The Se_Te defect in monoclinic CuGaTeSe (space group #9) (at the defect's most favorable μ limit) was studied in r2SCAN+rVV10 with HSE06 band edges, where its formation energy with Fermi level in mid gap equals 0.07 eV.
Within HSE06 with spin–orbit coupling, orthorhombic Sb2Se3 (space group #43) is found to have a undoped conductivity over relaxation time (a, 300 K) of 0.00027 ×10¹⁸ per Ω m s, a undoped conductivity over relaxation time (a, 600 K) of 0.046 ×10¹⁸ per Ω m s, a undoped conductivity over relaxation time (a, 900 K) of 0.43 ×10¹⁸ per Ω m s, a undoped conductivity over relaxation time (b, 300 K) of 0.0018 ×10¹⁸ per Ω m s, a undoped conductivity over relaxation time (b, 600 K) of 0.24 ×10¹⁸ per Ω m s and a undoped conductivity over relaxation time (b, 900 K) of 1.7 ×10¹⁸ per Ω m s.
Within r2SCAN with spin–orbit coupling, holes in orthorhombic CoAsS (space group #31) (remark: The undoped crystal's own electrons and holes change the coefficient by 10 μV/K or more up to 10¹⁹ per cm³ at 300 K, up to 10²⁰ at 600 K and up to 10²⁰ at 900 K, and the second set's often at heavier doping and lower temperature too. Those values hang on the gap, and on giving electrons and holes the same relaxation time. r2SCAN usually makes a gap too narrow. HSE06 gives these bands a gap of 0.78 eV) is found to have a Seebeck coefficient at 600 K (doping 1e+18 per cm³) of 39 μV/K, a Seebeck coefficient at 600 K (doping 1e+19 per cm³) of 66 μV/K, a Seebeck coefficient at 600 K (doping 1e+20 per cm³) of 137 μV/K and a Seebeck coefficient at 600 K (doping 1e+21 per cm³) of 43 μV/K.
Sc4SnSbO (space group Cmcm) was studied in r2SCAN meta-GGA, where its interband ε2 (3 eV) equals 11 and its interband ε2 (5 eV) equals 9.8.
Within DFT (PBEsol), rhombohedral BaLa2Ir (space group #166) ((0001) plane strained biaxially by +0.5%) is found to have a volume of 39 Å³ per atom.
Within DFT (PBEsol), a (0001)-oriented rhombohedral Fe surface (space group #166) (3.9 Å slab) is found to have a mean distance to the nearest neighbour of 2.270 Å, a distance between the film's outermost nuclei of 1.787 Å and a shortest distance between two atoms of 2.270 Å.
CaCoOS (space group P63mc) was studied in r2SCAN meta-GGA, where its energy above hull equals 0.0 meV/atom, its cohesive energy equals 5.02 eV/atom and its density equals 3.67 g/cm³.
Within HSE06 with spin–orbit coupling, holes in rhombohedral KBO2 (space group #167) is found to have a Seebeck coefficient at 900 K (doping 1e+18 per cm³) of 782 μV/K, a Seebeck coefficient at 900 K (doping 1e+19 per cm³) of 583 μV/K, a Seebeck coefficient at 900 K (doping 1e+20 per cm³) of 385 μV/K and a Seebeck coefficient at 900 K (doping 1e+21 per cm³) of 187 μV/K.
Within r2SCAN meta-GGA, the (012) surface of Li2BaMg10 (space group Fmmm) is found to have a surface energy of 0.7 J/m².
Within r2SCAN+U, monoclinic AgCoF4 (space group #12) is found to have an electron density of states mass of 35 m_e, an effective density of conduction states at 300 K of 5.1e+21 per cm³, a distance to the next conduction band of its spin of 0.00 eV, a hole mass of 4.6 m_e, a hole density of states mass of 8.9 m_e and an effective density of valence states at 300 K of 6.7e+20 per cm³.
a cubic CoCr2O4 (111)/hexagonal WSe2 (0001) heterostructure was studied in r2SCAN+rVV10 with HSE06 band edges, where its valence offset (film less substrate) equals -1.07 eV and its conduction offset (film less substrate) equals 1.37 eV.
Within r2SCAN with HSE06 band edges, the Cr_Zr defect in ordered Hf0.5Zr0.5O2 (space group #65) (at the defect's most favorable μ limit) is found to have a formation energy with Fermi level in mid gap of 0.10 eV.
Within r2SCAN+U+rVV10 shifted to the HSE06 gap, monoclinic MnSn2F6 (space group #15) is found to have a refractive index at 589 nm (along b) of 1.71, a refractive index at 589 nm (at 4° from c) of 1.71 and a refractive index at 589 nm (nearly perpendicular to the bc plane) of 1.73.
Within r2SCAN meta-GGA, tetragonal La2Ir3AuGe4 (space group #115) is found to have a formation energy of -0.8 eV per atom.
Within HSE06 hybrid DFT, the neutral Se_Ta defect (next to 6 Se) in trigonal TaWSe3Te (space group #156) (36-atom simulation cell, with respect to the elemental phases) (remark: doubtful: it includes the strain energy of another functional's geometry) is found to have a formation energy of 3.7 eV.
Within r2SCAN+U, rhombohedral Sc6NpO12 (space group #148) is found to have a formation energy of -3.7 eV per atom.